DFT results

r²SCAN gives LaY2Co4Pb2 (C2/m) a volume of the unit cell (18 atoms) of 385.1 Å³ and a volume per atom of 21.39 Å³.
LDA predicts that NiAl (P6/mmm) has a volume of the unit cell of 80.04 Å³, a number of atoms in the cell of 6 and a volume per atom of 13.34 Å³.
r2SCANh predicts that CdAsP (C2) has a volume of the unit cell of 284.6 Å³ and a number of formula units Z of 4.
r2SCAN+rVV10 predicts that CuAl3P2Se2 (P-4m2) has a volume of the unit cell of 166.8 Å³ and a number of atoms in the cell of 8.